DFT results

* hexagonal ZnWN2 [P6_3mc, #186]: SOGGA unit cell volume (Z = 2) 83.35 Å³, volume per atom 10.42 Å³
* monoclinic HgSbO2I [P2_1/m, #11]: DFT (LDA) cell volume 212.4 Å³, number of atoms in the cell 10
* monoclinic NaGa2F7 [C2, #5]: DFT (r2SCAN) volume of the conventional unit cell 467.6 Å³, number of atoms in the cell 40, volume per atom 11.69 Å³
* cubic PbTiO3 [Pm-3m, #221]: revTPSS unit cell volume 61.62 Å³, number of formula units Z 1
* orthorhombic AlB3N4 [Pmm2, #25]: PBE+D3(BJ) volume of the conventional unit cell (Z = 1) 79.41 Å³, volume per atom 9.926 Å³
* orthorhombic CdZnS2 [Amm2, #38]: OFR2 unit cell volume 155.4 Å³, number of formula units Z 2
* Cr2AlC MAX phase [P6_3/mmc, #194]: vdW-DF-cx cell volume 87.20 Å³, number of formula units Z 2
* trigonal HfTa2N3 [P-3m1, #164]: PET-OMat-S (machine-learned potential) unit cell volume (6 atoms) 66.41 Å³, volume per atom 11.07 Å³
* tetragonal NiAu [P4/nmm, #129]: EAM (force field) (remark: doubtful: it relaxed to a cell whose proportions differ from the given one's by over 8%) volume of the conventional unit cell (4 atoms) 56.13 Å³
* SrPtBi [P-6m2]: r2SCAN+rVV10 volume of the conventional unit cell 82.56 Å³, number of atoms in the cell 3, volume per atom 27.52 Å³
* monoclinic Ga3BAs4 [Cm, #8]: GFN1-xTB (tight binding) unit cell volume 336.1 Å³, number of atoms in the cell 16
* rhombohedral In3GaSbP3 [R3m, #160]: PET-MAD-S 1.6 (machine-learned potential) volume of the unit cell (hexagonal axes, 24 atoms) 632.8 Å³
* trigonal Zr3Sn2S5Se5 [P3m1, #156]: r2SCAN+D3(BJ) cell volume V 364.4 Å³, number of atoms in the cell 15
* rhombohedral RuZn2H6 [R-3, #148]: DFT (r2SCAN) unit cell volume (hexagonal axes, 27 atoms) 250.8 Å³
* calcium ferrite-type CaAl2O4: DFT (r2SCAN) cell volume (Z = 4) 263.5 Å³
* rock-salt InN: hybrid DFT (HSE06) unit-cell volume (8 atoms) 99.80 Å³
* CdInAlO4 [R3m]: LAK unit cell volume (hexagonal axes, 21 atoms) 264.7 Å³
* trigonal PtCu [P3m1, #156]: MS2 cell volume (6 atoms) 80.12 Å³
* tetragonal Co2NiSi2 [P-4c2, #116]: DFT (PBE) volume of the conventional unit cell 241.0 Å³, number of formula units Z 4
* trigonal Mn5HgS2Te4 [P3m1, #156]: DFT (r2SCAN) (remark: not the ground state) unit cell volume (Z = 1) 350.7 Å³
* tetragonal CoNi2AgAl4 [P4/mmm, #123]: HISS+SOC cell volume V 100.6 Å³, number of formula units Z 1, volume per atom 12.58 Å³
* monoclinic RePdP2 [P2/m, #10]: r2SCAN+rVV10 unit cell volume (Z = 4) 240.8 Å³, volume per atom 15.05 Å³
* triclinic Fe7(PO4)6 [P-1, #2]: r2SCAN+U cell volume V (37 atoms) 415.5 Å³
* tetragonal BaGaAlTe4 [P4/nbm, #125]: MS1 volume of the conventional unit cell 509.5 Å³, number of formula units Z 2